SevenNet-l3i5 (machine-learned potential) predicts that SnGeSeTe (Pm) has a cell volume of 116.1 Å³, a number of formula units Z of 1 and a volume per atom of 29.03 Å³.
SevenNet-l3i5 (machine-learned potential) predicts that Nb3S2O2 (Pm) has a cell volume V (Z = 2) of 244.5 Å³.
SCAN predicts that Sr2CaSnO (P4/mmm) has a unit cell volume (Z = 1) of 128.1 Å³ and a volume per atom of 25.62 Å³.
MACE-MPA-0 (machine-learned potential) gives Cu3Au-type Ni3Pt a unit cell volume (4 atoms) of 48.85 Å³.
LDA predicts that TaAu2 (I4/mmm) has a cell volume (6 atoms) of 100.1 Å³ and a volume per atom of 16.69 Å³.
PET-OMAD-S+D3(BJ) (machine-learned potential) gives hafnon (hafnium silicate) a unit cell volume of 254.1 Å³ and a number of atoms in the cell of 24.
GGA-PBE predicts that SiGe (I-4m2) has a volume of the unit cell of 70.03 Å³ and a number of formula units Z of 2.
r²SCAN predicts that RhSi64 (P-43m) has a cell volume V (Z = 1) of 1294 Å³.
optB86b-vdW predicts that ordered Mg0.5Zn0.5La2Ag (R-3m) has a cell volume (hexagonal axes, 24 atoms) of 660.5 Å³ and a volume per atom of 27.52 Å³.
PET-OMAD-S+D3(BJ) (machine-learned potential) gives B1 strontium sulfide a unit cell volume of 204.9 Å³, a number of formula units Z of 4 and a volume per atom of 25.61 Å³.
revTPSS gives WC-type NbN (P-6m2) a unit cell volume (2 atoms) of 22.09 Å³ and a volume per atom of 11.04 Å³.
SCAN gives VTa2B2 (P4/mbm) a volume of the unit cell of 115.0 Å³ and a number of atoms in the cell of 10.
GGA-PBEsol predicts that vacancy-ordered double perovskite Rb2WCl6 has a volume of the unit cell of 945.7 Å³ and a number of formula units Z of 4.
r²SCAN predicts that Na2PbF6 (sodium hexafluoroplumbate) (P-31m) has a volume of the unit cell (9 atoms) of 127.8 Å³.
SevenNet-l3i5 (machine-learned potential) gives BeAg2TiSe4 (I-42m) a unit cell volume of 386.8 Å³ and a number of formula units Z of 2.
LDA predicts that Al3P2As (Imm2) has a unit cell volume (12 atoms) of 250.7 Å³.
OFR2 gives Nb2W2VC5 (P3m1) a volume of the conventional unit cell of 106.1 Å³, a number of formula units Z of 1 and a volume per atom of 10.61 Å³.
PET-OMat-S (machine-learned potential) predicts that Hf2Zr2TiCrN6 (C2) (remark: not the ground state) has a conventional cell volume (Z = 2) of 267.1 Å³ and a volume per atom of 11.13 Å³.
MACE-MPA-0 (machine-learned potential) predicts that Sr2In2O2S3 (C2/m) has a unit-cell volume (Z = 2) of 388.6 Å³.
r²SCAN gives Rb2AgF (R-3m) a cell volume V (hexagonal axes) of 379.0 Å³ and a number of atoms in the cell of 12.
r²SCAN predicts that MgGaAlO4 (P4122) has a volume of the conventional unit cell of 269.9 Å³, a number of formula units Z of 4 and a volume per atom of 9.640 Å³.
PET-OMat-S (machine-learned potential) predicts that WMo (R-3m) has a unit cell volume (hexagonal axes, 6 atoms) of 98.68 Å³ and a volume per atom of 16.45 Å³.
GGA-PBEsol predicts that SbAs3Te6 (Cm) has a unit cell volume of 575.2 Å³ and a number of formula units Z of 2.
r2SCAN+U predicts that LiCoO2 (Pna21) has a volume of the conventional unit cell (16 atoms) of 172.2 Å³ and a volume per atom of 10.76 Å³.
GGA-PBE predicts that SrScO3 (Pnma) has a conventional cell volume of 278.4 Å³, a number of atoms in the cell of 20 and a volume per atom of 13.92 Å³.
r²SCAN gives Y2O2Se (yttrium oxyselenide) (I4/mmm) a conventional cell volume of 176.3 Å³, a number of formula units Z of 2 and a volume per atom of 17.63 Å³.
GGA-PBEsol predicts that SnGe3S4 (Cmmm) has a cell volume of 323.0 Å³ and a number of formula units Z of 2.
GGA-PBEsol gives AgSn4Se5 (I4/m) a cell volume V (Z = 2) of 493.8 Å³.
HSE predicts that scheelite-type lithium samarium molybdate (I-4) has a conventional cell volume of 305.3 Å³ and a number of formula units Z of 2.
r²SCAN gives Mg6Sn2Sb (P-3m1) a unit-cell volume (Z = 1) of 233.5 Å³.
r²SCAN predicts that CaLaAu2 (Amm2) has a unit cell volume of 211.9 Å³ and a number of atoms in the cell of 8.
r²SCAN predicts that Nb2B (Cmcm) has a unit cell volume of 164.0 Å³ and a number of atoms in the cell of 12.